Within r²SCAN, β-B2O3 (Cmc21) is found to have a high-frequency dielectric constant of 2.89, an ionic contribution to the dielectric constant of 3.31, a refractive index of 1.70, a birefringence Δn of 0.030, a below-gap reflectance of 0.067 and a high-frequency polarizability α_∞ of 3.44 Å³ per formula unit. As measured, B2O3 (amorphous, dense glass) has a refractive index of 1.468 (at 589 nm, densified glass). As measured, B2O3 (hexagonal, P3121) has a size of the birefringence of 0.033.
Within r²SCAN, Ce3Si2 (P4/mbm) is found to have a main component V_zz of the EFG tensor at Si of 2.28 ×10²¹ V/m² and a η_Q(Si) of 0.28.
BaAg2SiSe2S2 (C2) was studied in r²SCAN, where its refractive index for polarisation parallel to the b-axis equals 2.383, its index of refraction (polarization at polar angle 53° from z, azimuth 0° from x) equals 2.495 and its index of refraction (polarization at polar angle 37° from z, azimuth 180° from x) equals 2.568.
titanium beryllide (TiBe12) (I4/mmm) was studied in r²SCAN, where its average on-site force constant of Ti equals 207 N/m and its average on-site force constant of Be equals 153 N/m.
Within r²SCAN, Ti2Cu4Zn3 (P-3m1) is found to have a main component V_zz of the EFG tensor at Ti of 0.48 ×10²¹ V/m², a η_Q(Ti) of 0.00, a Ti quadrupolar coupling constant C_Q (absolute value) of 2.85 MHz and a highest-frequency Ti NQR line of 0.611 MHz.
Within r²SCAN, tantalum hemicarbide (Ta2C) (Pbcn) is found to have a plasma energy ħω_p of 2.80 eV, an RMS Fermi velocity of 3.90 ×10⁵ m/s, a ρλ of 26.0 ×10⁻¹⁶ Ω m², a plasma frequency along the direction where it is lowest of 2.43 eV, a maximum plasma frequency of 3.07 eV and a ρλ product along the best axis of 23.5 ×10⁻¹⁶ Ω m².
lead hexathiohypodiphosphate (Pb2P2S6) (P2_1/c) was studied in r²SCAN, where its computed minimum direct band gap with spin-orbit coupling equals 2.37 eV. As measured, Pb2P2S6 (P21/c) has a band gap of 2.57 eV.
Within HSE06, a Mn substitutional on Mg in magnesium chloride diammoniate (Mg(NH3)2Cl2) (C2/m) (remark: The perfect crystal gains by a distortion that a defect or a carrier set off in another calculation, so it is probably unstable at 0 K, and these numbers are for the undistorted form) is found to have a (0/+) donor level above the valence band of 1.53 eV and a (0/+) donor level below the conduction band of 4.84 eV.